Calculated properties

W2Ti3C5 in P-6m2 by PBEsol+DMFT → γ_el 18.43 mJ/(mol K²)
Sc2RhPtAl4 in Amm2 by r2SCAN → E_hull 38 meV atom⁻¹, cohesive energy of the solid 5.15 eV atom⁻¹, N(E_F) 0.54 per eV per atom, unenhanced Sommerfeld coefficient γ 10.08 mJ/(mol K²), density 5.99 g/cm³, formation energy with SOC -0.951 eV atom⁻¹
Pd5Cu2Sb in I4/mmm by r2SCAN → E_hull 6 meV atom⁻¹, cohesive energy of the solid 4.12 eV atom⁻¹, N(E_F) 0.52 per eV per atom, unenhanced Sommerfeld coefficient γ 9.84 mJ/(mol K²), density 11.05 g/cm³, formation energy with SOC -0.264 eV atom⁻¹
Hf3Nb3Si2 in R-3, 2/2 superlattice by PBEsol+DMFT → γ_el 22.016 mJ/(mol K²)
CoNi3Cu2 in Pmn2_1 by PBEsol+DMFT → γ_el 108.30 mJ/(mol K²)
Sc5Zr3 in Pmm2 by r2SCAN → E_hull 17 meV atom⁻¹, cohesive energy of the solid 4.64 eV atom⁻¹, N(E_F) 0.94 per eV per atom, unenhanced Sommerfeld coefficient γ 17.68 mJ/(mol K²), density 4.27 g/cm³
Ti5Fe4Ir in P4/mmm by r2SCAN → E_hull 19 meV atom⁻¹, cohesive energy of the solid 5.31 eV atom⁻¹, N(E_F) 0.55 per eV per atom, unenhanced Sommerfeld coefficient γ 13.0 mJ/(mol K²), density 7.93 g/cm³, formation energy with SOC -0.385 eV atom⁻¹
Mn2Fe3Ga3 in Pmmm by r2SCAN → E_hull 47 meV atom⁻¹, cohesive energy of the solid 3.76 eV atom⁻¹, N(E_F) 0.51 per eV per atom, unenhanced Sommerfeld coefficient γ 9.68 mJ/(mol K²), density 7.80 g/cm³
Sc4CoAu3 in P4/mmm by r2SCAN → E_hull 10 meV atom⁻¹, cohesive energy of the solid 4.61 eV atom⁻¹, N(E_F) 0.53 per eV per atom, unenhanced Sommerfeld coefficient γ 9.92 mJ/(mol K²), density 9.31 g/cm³, formation energy with SOC -0.749 eV atom⁻¹
Ni2Si, (100) film, thickness ≈ 8 Å by PBEsol+DMFT → γ_el 2.700 mJ/(mol K²)
Ta3Mn8Mg in P3m1, lattice parameters set to Ta3Mn8Zn values by PBEsol+DMFT → γ_el 44.81 mJ/(mol K²)
Rb2Ni2NpS4 in C2/m by r2SCAN → E_hull 28 meV atom⁻¹, cohesive energy of the solid 4.28 eV atom⁻¹, N(E_F) 0.41 per eV per atom, unenhanced Sommerfeld coefficient γ 8.64 mJ/(mol K²), density 5.18 g/cm³, formation energy with SOC -1.270 eV atom⁻¹